tetragonal Ga₂AgTi in P4/mmm by r²SCAN → lowest optical phonon at the zone centre (negative if imaginary) 108.0 cm⁻¹